Compound  Symmetry  Method  Result
Cu₂GeSTe₂  No. 44  r2SCAN  unit cell volume (Z = 2) 285.2 Å³; volume per atom 23.77 Å³
hexagonal zinc telluride  No. 186  LDA  unit cell volume (Z = 2) 109.4 Å³; volume per atom 27.34 Å³
La-Au-Cd compound LaAu₂Cd₂  No. 139  PET-OMat-S (machine-learned potential)  unit cell volume (10 atoms) 241.1 Å³
YSH  No. 194  PET-OMat-S (machine-learned potential)  unit cell volume (Z = 2) 91.10 Å³
ZrO2  P42/nmc  PBE  unit cell volume 69.60 Å³; number of formula units Z 2
LaGa2Ge2  I4/mmm  r2SCAN+D3(BJ)-ATM  unit cell volume (Z = 2) 209.2 Å³; volume per atom 20.92 Å³
Se₅S  No. 5  r2SCAN+rVV10  unit cell volume (72 atoms) 1907 Å³; volume per atom 26.48 Å³
PtAg4  R-3m  EAM (force field)  unit cell volume (hexagonal axes) 244.0 Å³; number of formula units Z 3; volume per atom 16.27 Å³
Cu21Si2Ge  Immm  PET-MAD-S 1.6 (machine-learned potential)  unit cell volume 560.5 Å³; number of atoms in the cell 48
Pt-Sn compound Pt₃Sn  No. 194  r2SCAN  unit cell volume 130.8 Å³; number of atoms in the cell 8; volume per atom 16.35 Å³
HgZn3S4  I-42m  r2SCAN+rVV10  unit cell volume 331.4 Å³; number of formula units Z 2
ZrAs₂O₆F₂  No. 164  rVV10  unit cell volume (Z = 1) 165.2 Å³
C₉H₁₆O₄  No. 2  r2SCAN+rVV10  unit cell volume 453.6 Å³; number of formula units Z 2
ZrSiC2  P63mc  PET-OMat-S (machine-learned potential)  unit cell volume 108.5 Å³; number of formula units Z 2
In₂AlGaSb₄ (indium aluminum gallium antimonide)  No. 160  PBE  unit cell volume (hexagonal axes) 798.0 Å³; number of formula units Z 3
PtNiGeSi  No. 25  HSE06  unit cell volume (4 atoms) 54.97 Å³; volume per atom 13.74 Å³